formula & space group & case & theory & result \\
\hline
trigonal Ir1 Os11 Si12 & P3 & - & r2SCAN, quasi-harmonic to first order, at constant pressure, with the electrons' part, if any & heat capacity at constant pressure at 300 K (r2SCAN) 526 J/(mol K) \\
cubic Cd3 In1 & Pm$\bar{3}$m & - & r²SCAN & E above hull 27 meV per atom; cohesive energy 1.37 eV/atom; total density of states (TDOS) at E$_{F}$ 0.31 per eV per atom; band-structure Sommerfeld coefficient γ$_{band}$ 2.92 mJ/(mol K²); crystallographic density D$_{x}$ 8.25 g/cm3 \\
tetragonal Ga2 Ni1 Rh4 Y1 & P4/mmm & - & r²SCAN & E above hull 50 meV per atom; cohesive energy 5.14 eV/atom; total density of states (TDOS) at E$_{F}$ 0.25 per eV per atom; band-structure Sommerfeld coefficient γ$_{band}$ 4.64 mJ/(mol K²); crystallographic density D$_{x}$ 9.89 g/cm3 \\
cubic Ba2 Ga1 Nb1 O6 & Fm$\bar{3}$m & - & r²SCAN & isochoric molar heat capacity at 50 K 33 J/(mol K); isochoric molar heat capacity at 100 K 92 J/(mol K); isochoric molar heat capacity at 200 K 168 J/(mol K); isochoric molar heat capacity at 298 K 203 J/(mol K); isochoric molar heat capacity at 600 K 236 J/(mol K); isochoric molar heat capacity at 1000 K 244 J/(mol K) \\
orthorhombic La3 Mg3 Y2 & Immm & - & r²SCAN & E above hull 24 meV per atom; cohesive energy 3.22 eV/atom; total density of states (TDOS) at E$_{F}$ 1.19 per eV per atom; band-structure Sommerfeld coefficient γ$_{band}$ 22.40 mJ/(mol K²); crystallographic density D$_{x}$ 4.34 g/cm3 \\
SrNiSnN & P4/nmm & - & PBEsol+DMFT & Sommerfeld coefficient 3.412 mJ/(mol K²) \\
AuIn3Sn & C2/m & - & r²SCAN & E above hull 123 meV per atom; cohesive energy 2.84 eV/atom; total density of states (TDOS) at E$_{F}$ 0.42 per eV per atom; band-structure Sommerfeld coefficient γ$_{band}$ 4.90 mJ/(mol K²); crystallographic density D$_{x}$ 8.54 g/cm3; formation energy per atom including spin-orbit coupling -0.074 eV/atom \\
tetragonal La1 Ni1 Sb2 & P4/nmm & - & PBEsol+DMFT & Sommerfeld coefficient 7.088 mJ/(mol K²) \\
Ce4Mo4Al7C3 & P-1 & - & r²SCAN & E above hull 0.0 meV per atom; cohesive energy 5.23 eV/atom; total density of states (TDOS) at E$_{F}$ 0.76 per eV per atom; band-structure Sommerfeld coefficient γ$_{band}$ 32.2 mJ/(mol K²); crystallographic density D$_{x}$ 6.24 g/cm3 \\
monoclinic Mo1 Se1 Te3 V1 & C2/m & - & PBEsol+DMFT & Sommerfeld coefficient 13.098 mJ/(mol K²) \\
Cu12Zn3Ge & P4/mmm & - & r²SCAN & E above hull 8 meV per atom; cohesive energy 3.49 eV/atom; total density of states (TDOS) at E$_{F}$ 0.26 per eV per atom; band-structure Sommerfeld coefficient γ$_{band}$ 9.9 mJ/(mol K²); crystallographic density D$_{x}$ 8.91 g/cm3 \\
cubic Ga1 Mg1 Pd1 Y1 & F$\bar{4}$3m & - & r²SCAN & E above hull 97 meV per atom; cohesive energy 3.85 eV/atom; total density of states (TDOS) at E$_{F}$ 0.50 per eV per atom; band-structure Sommerfeld coefficient γ$_{band}$ 4.72 mJ/(mol K²); crystallographic density D$_{x}$ 6.16 g/cm3 \\
cubic Fe1 Ga3 Y1 & Pm$\bar{3}$m & - & r²SCAN & E above hull 100 meV per atom; cohesive energy 3.87 eV/atom; total density of states (TDOS) at E$_{F}$ 0.43 per eV per atom; band-structure Sommerfeld coefficient γ$_{band}$ 5.10 mJ/(mol K²); crystallographic density D$_{x}$ 6.82 g/cm3 \\
rhombohedral DyOF & - & - & r²SCAN & phonon entropy at 50 K 4.5 J/(mol K); phonon entropy at 100 K 17.4 J/(mol K); phonon entropy at 200 K 45.3 J/(mol K); phonon entropy at 298 K 68.1 J/(mol K); phonon entropy at 600 K 115.2 J/(mol K); phonon entropy at 1000 K 152.1 J/(mol K) \\
LaCe3Sm2N6 & C2/m & - & r²SCAN & E above hull 5 meV per atom; total density of states (TDOS) at E$_{F}$ 0.54 per eV per atom; band-structure Sommerfeld coefficient γ$_{band}$ 15.1 mJ/(mol K²); crystallographic density D$_{x}$ 7.89 g/cm3; net magnetisation (Sm-4f moments not included) 0.00 μB per formula unit \\
tetragonal Ag2 Ca1 F8 & I422 & - & r²SCAN & phonon entropy at 50 K 32 J/(mol K); phonon entropy at 100 K 92 J/(mol K); phonon entropy at 200 K 206 J/(mol K); phonon entropy at 298 K 292 J/(mol K); phonon entropy at 600 K 466 J/(mol K); phonon entropy at 1000 K 602 J/(mol K) \\
(100) tetragonal Bi1 La1 Ni2 Sb1 surface & P4/nmm & 6.8 Å film & PBEsol+DMFT & Sommerfeld coefficient 11.415 mJ/(mol K²) \\
ScNi4As2 & P42/mnm & (001) surface, 3.7 Å film & PBEsol+DMFT & Sommerfeld coefficient 21.084 mJ/(mol K²) \\
Hf3N4 & C2/m & - & r²SCAN & phonon entropy at 50 K 11.2 J/(mol K); phonon entropy at 100 K 39.2 J/(mol K); phonon entropy at 200 K 93.8 J/(mol K); phonon entropy at 298 K 141.4 J/(mol K); phonon entropy at 600 K 245.0 J/(mol K); phonon entropy at 1000 K 329.7 J/(mol K) \\
monoclinic La1 O8 Rb1 W2 & C2/m & - & r²SCAN & isochoric molar heat capacity at 50 K 54 J/(mol K); isochoric molar heat capacity at 100 K 114 J/(mol K); isochoric molar heat capacity at 200 K 188 J/(mol K); isochoric molar heat capacity at 298 K 229 J/(mol K); isochoric molar heat capacity at 600 K 276 J/(mol K); isochoric molar heat capacity at 1000 K 290 J/(mol K) \\
orthorhombic Fe2 Ge1 La1 N1 & Cmcm & - & r²SCAN & E above hull 0.0 meV per atom; cohesive energy 5.09 eV/atom; total density of states (TDOS) at E$_{F}$ 0.07 per eV per atom; band-structure Sommerfeld coefficient γ$_{band}$ 0.80 mJ/(mol K²); crystallographic density D$_{x}$ 7.21 g/cm3 \\
cubic Al1 Cu1 Sc1 Zn1 & F$\bar{4}$3m & - & r²SCAN & E above hull 20 meV per atom; cohesive energy 3.65 eV/atom; total density of states (TDOS) at E$_{F}$ 0.28 per eV per atom; band-structure Sommerfeld coefficient γ$_{band}$ 2.60 mJ/(mol K²); crystallographic density D$_{x}$ 5.47 g/cm3 \\
orthorhombic Ag1 S1 Sc3 & Pnma & - & r²SCAN & E above hull 27 meV per atom; cohesive energy 4.53 eV/atom; total density of states (TDOS) at E$_{F}$ 0.58 per eV per atom; band-structure Sommerfeld coefficient γ$_{band}$ 6.85 mJ/(mol K²); crystallographic density D$_{x}$ 4.44 g/cm3 \\
triclinic Cu1 O14 P4 Ru2 & P$\bar{1}$ & - & r²SCAN & phonon entropy at 50 K 27 J/(mol K); phonon entropy at 100 K 86 J/(mol K); phonon entropy at 200 K 218 J/(mol K); phonon entropy at 298 K 336 J/(mol K); phonon entropy at 600 K 615 J/(mol K); phonon entropy at 1000 K 857 J/(mol K) \\